Calculated properties

Ga5IrSc [P4/mmm, No. 123] by WC -> volume of the unit cell (Z = 1) 118.6 Å³
costibite CoSbS [Pmn21] by MACE-MPA-0 (machine-learned potential) -> volume of the unit cell 102.3 Å³, number of atoms in the cell 6, volume per atom 17.05 Å³
CuPtSc [I4mm, No. 107] by r2SCAN -> volume of the unit cell 95.98 Å³, number of atoms in the cell 6
MnFeAl2 [Pmmm] by r2SCAN -> volume of the unit cell (Z = 1) 52.96 Å³